Simulation summary

crystal  theory  remark  clamped-ion inverse interface capacitance [m²/F]  clamped-ion EOT penalty [Å]
titanium aluminide (101) covered by SiC2N4 (111) (distorted by relaxation)  r2SCAN+rVV10  an idealized interface; this method failed its lab check  -4.0  -1.4